When Zn3CaTe4 (space group Pm) is calculated with MACE-MPA-0 (machine-learned potential), the lowest optical phonon at the zone centre (negative if imaginary) is 17.25 cm⁻¹.
When SnZnCu2SeTe3 (space group Cm) (+3% (001) biaxial strain) is calculated with DFT-r2SCAN, the lowest optical phonon at the zone centre (negative if imaginary) is 54.43 cm⁻¹.
We ran DFT-PBEsol on CrCoN2 (space group P63mc) and found that its lowest optical phonon at the zone centre (negative if imaginary) is 89.80 cm⁻¹.
When ordered Mg0.5Hg0.5S (space group I-42d) is calculated with PBEsol+D3(BJ), the lowest optical phonon at the zone centre (negative if imaginary) is 24.55 cm⁻¹.
When ordered CaCuAs0.5Sb0.5 (space group P-6m2) (+1.2% (10-10) biaxial strain) is calculated with DFT-r2SCAN, the lowest optical phonon at the zone centre (negative if imaginary) is 67.04 cm⁻¹.
When AlLaPAs (space group R3m) is calculated with r²SCAN+D3(BJ)-ATM, the lowest optical phonon at the zone centre (negative if imaginary) is -37.77 cm⁻¹, the mean electronic relative permittivity is 9.351 and the long-wavelength refractive index (mean over directions) is 3.058.
When Ba2CN2Br2 (space group C2/m) (-1% (001) biaxial strain) is calculated with DFT-r2SCAN, the lowest optical phonon at the zone centre (negative if imaginary) is 60.88 cm⁻¹, the mean electronic relative permittivity is 3.190 and the long-wavelength refractive index (mean over directions) is 1.786.
When Cd2MgSSe2 (space group P3m1) is calculated with DFT-r2SCAN, the lowest optical phonon at the zone centre (negative if imaginary) is 58.89 cm⁻¹.
We ran DFT-PBEsol on CoHf2N (space group Cmcm) (-2.4% axial strain along [010] at fixed cross-section) and found that its lowest optical phonon at the zone centre (negative if imaginary) is 59.82 cm⁻¹.
We ran SevenNet-l3i5 (machine-learned potential) on AlCoFeV (space group F-43m) and found that its lowest optical phonon at the zone centre (negative if imaginary) is 116.8 cm⁻¹.
When CdRb2F2Br2 (space group I4/mmm) (using the Rb2CdF2Cl2 cell parameters) is calculated with SevenNet-0 (machine-learned potential), the lowest optical phonon at the zone centre (negative if imaginary) is 40.23 cm⁻¹.
When thortveitite-type lutetium disilicate is calculated with r²SCAN+D3(BJ)-ATM, the lowest optical phonon at the zone centre (negative if imaginary) is 90.80 cm⁻¹, the mean electronic relative permittivity is 3.105 and the long-wavelength refractive index (mean over directions) is 1.762. Experimentally, Lu2Si2O7 (C2/m) has a refractive index of 1.74 (Ce-doped).
We ran DFT-HSE06 on AlB2-type zirconium boride (space group P6/mmm) (+0.5% (10-10) biaxial strain) and found that its lowest optical phonon at the zone centre (negative if imaginary) is 460.9 cm⁻¹.
When AlIn2NP2 (space group I-4m2) is calculated with DFT-PBEsol, the lowest optical phonon at the zone centre (negative if imaginary) is 90.03 cm⁻¹, the mean lattice thermal conductivity at 300 K is 22.46 W/(m K), the lattice thermal conductivity across the c axis at 300 K is 25.54 W/(m K) and the mean lattice thermal conductivity at 300 K with a single isotope of each element is 22.50 W/(m K).
When Pb2HgSr4 (space group R-3m) is calculated with DFT-PBEsol, the lowest optical phonon at the zone centre (negative if imaginary) is 37.21 cm⁻¹.
When NiHf3O (space group Cmcm) is calculated with PET-OMAD-S (machine-learned potential), the lowest optical phonon at the zone centre (negative if imaginary) is 81.65 cm⁻¹.